Calculations on Al on Ti's site in Pb2Ti4O9F2 (space group C2/m) with r²SCAN yield a width of the acceptor-related luminescence band at room temperature of 0.72 eV.